Calculated properties

Q: What does PBEsol give for Cd$_3$Sn$_2$SSe$_4$ [R3m] (lattice fixed to that of Sn$_2$Ge$_3$SSe$_4$)?
A: The min. optical phonon freq. at Γ (imag. as negative) is 41.36 cm^-1.

Task: estimate the HSE06 result for SnGa$_2$PdCa [I4mm] (lattice fixed to that of CaPdGa$_2$Ge).
Answer: min. optical phonon freq. at Γ (imag. as negative) 81.60 cm^-1

Task: estimate the MACE-MPA-0 (machine-learned potential) result for ZnCdSi$_2$O$_6$ [P3m1].
Answer: min. optical phonon freq. at Γ (imag. as negative) 43.50 cm^-1

Task: estimate the MACE-MPA-0 (machine-learned potential) result for GaBAs$_2$ [R3m] (at 2.5 GPa).
Answer: min. optical phonon freq. at Γ (imag. as negative) 84.66 cm^-1

Task: estimate the PBEsol result for ZnCuSr$_2$ [Amm2].
Answer: min. optical phonon freq. at Γ (imag. as negative) 85.33 cm^-1, λ$_{ep}$ 0.272 and electron mean free path at 300 K 9.635 nm

Q: What does PET-OMat-S (machine-learned potential) give for PbBe$_2$SiP$_4$ [I-4]?
A: The min. optical phonon freq. at Γ (imag. as negative) is 107.8 cm^-1.

Task: estimate the PBEsol result for GeSi2C2Sn [P3m1].
Answer: min. optical phonon freq. at Γ (imag. as negative) 90.34 cm^-1, basal-plane resistivity due to electron-phonon scattering at 300 K 27.38 μΩ cm, ρ$_c$ (phonon-limited, 300 K) 51.95 μΩ cm and electron mean free path at 300 K 9.836 nm

Task: estimate the r²SCAN result for WMgS$_4$ [P2/c] (-4.5% isotropic strain within the (100) plane).
Answer: min. optical phonon freq. at Γ (imag. as negative) 46.93 cm^-1

Q: What does PBEsol give for TiIrSi2 [Pmn21]?
A: The min. optical phonon freq. at Γ (imag. as negative) is -48.79 cm^-1.

Q: What does LDA give for ordered Zr$_{0.25}$Ti$_{0.75}$S$_2$ [R-3m] (at 3 GPa)?
A: The min. optical phonon freq. at Γ (imag. as negative) is 63.40 cm^-1.

Q: What does PBEsol give for MnCs$_2$I$_6$ [Fm-3m]?
A: The min. optical phonon freq. at Γ (imag. as negative) is 28.85 cm^-1.

Q: What does PET-MAD-S 1.6 (machine-learned potential) give for Zr2Si [I4/mcm] (on the lattice of Zr2Ge)?
A: The min. optical phonon freq. at Γ (imag. as negative) is 136.7 cm^-1.

Q: What does PBEsol give for lanthanum scandate [P-6m2] (lattice fixed to that of LaYO$_3$)?
A: The min. optical phonon freq. at Γ (imag. as negative) is -123.7 cm^-1.

Q: What does PET-OMAD-S (machine-learned potential) give for Ga$_2$Hf$_5$C$_3$ [R-3m]?
A: The min. optical phonon freq. at Γ (imag. as negative) is 46.74 cm^-1.

Q: What does PBEsol give for SrPbCdO2ICl [Cm]?
A: The min. optical phonon freq. at Γ (imag. as negative) is 51.38 cm^-1.

Task: estimate the r2SCAN+D3(BJ) result for Zr₂SSeTe₂ [P3m1] (+1% uniaxial strain along [11-20], other dimensions held).
Answer: min. optical phonon freq. at Γ (imag. as negative) 23.11 cm^-1

Q: What does PBEsol give for GaIn$_2$Zr [I4/mmm]?
A: The min. optical phonon freq. at Γ (imag. as negative) is 88.14 cm^-1.

Task: estimate the MACE-MPA-0 (machine-learned potential) result for Cs$_2$Sb$_2$SeTe$_3$ [P1].
Answer: min. optical phonon freq. at Γ (imag. as negative) 20.52 cm^-1

Task: estimate the PET-OMat-S (machine-learned potential) result for InTa3B8 [P6/mmm].
Answer: min. optical phonon freq. at Γ (imag. as negative) -46.80 cm^-1

Q: What does HSE06 give for GaAuS$_2$ [I-42d]?
A: The min. optical phonon freq. at Γ (imag. as negative) is -32.61 cm^-1.

Task: estimate the PBEsol result for Ag$_3$Ir$_2$ [R-3m].
Answer: min. optical phonon freq. at Γ (imag. as negative) 38.96 cm^-1

Q: What does PBEsol give for SnGe$_5$ [P3m1]?
A: The min. optical phonon freq. at Γ (imag. as negative) is 44.02 cm^-1.

Q: What does r²SCAN give for SnRaLiNaSe$_4$ [I-4]?
A: The min. optical phonon freq. at Γ (imag. as negative) is 56.08 cm^-1, the mean electronic dielectric constant ε$_∞$ is 4.969, the polarization-averaged long-wavelength refractive index is 2.229 and the optical birefringence (extraordinary minus ordinary) is -0.008.

Task: estimate the LDA result for epsilon-dititanium nitride [P4$_2$/mnm] (-3% isotropic strain within the (110) plane).
Answer: min. optical phonon freq. at Γ (imag. as negative) 46.91 cm^-1

Task: estimate the PET-OMat-S (machine-learned potential) result for Zn$_2$MgPbSe$_2$Te$_2$ [Cm] (lattice fixed to that of PbZn$_2$CdSe$_2$Te$_2$) (remark: doubtful: this method may have relaxed the cell to another structure than the given one).
Answer: min. optical phonon freq. at Γ (imag. as negative) 28.70 cm^-1

Task: estimate the MACE-MPA-0 (machine-learned potential) result for NiFeHfSi$_2$ [I-4m2].
Answer: min. optical phonon freq. at Γ (imag. as negative) 95.46 cm^-1

Task: estimate the r²SCAN result for ZnGaScO$_4$ [R3m] (+0.75% isotropic strain within the (0001) plane).
Answer: min. optical phonon freq. at Γ (imag. as negative) 106.5 cm^-1, mean electronic dielectric constant ε$_∞$ 4.053, polarization-averaged long-wavelength refractive index 2.013 and optical birefringence (extraordinary minus ordinary) -0.033

Q: What does r²SCAN give for germanium dioxide [Pna2$_1$]?
A: The min. optical phonon freq. at Γ (imag. as negative) is 87.66 cm^-1.

Q: What does MACE-MPA-0 (machine-learned potential) give for ordered GeS$_{0.6}$Se$_{0.4}$ [Immm]?
A: The min. optical phonon freq. at Γ (imag. as negative) is -99.75 cm^-1.

Task: estimate the MACE-MPA-0 (machine-learned potential) result for YNiB2 [Amm2] (at 4 GPa).
Answer: min. optical phonon freq. at Γ (imag. as negative) 142.7 cm^-1

Task: estimate the MACE-MPA-0 (machine-learned potential) result for Tl$_2$MgCaCl$_6$ [R-3].
Answer: min. optical phonon freq. at Γ (imag. as negative) 10.49 cm^-1

Q: What does PBEsol give for Zn2Y2Cu2As3P [Cm]?
A: The min. optical phonon freq. at Γ (imag. as negative) is 65.55 cm^-1.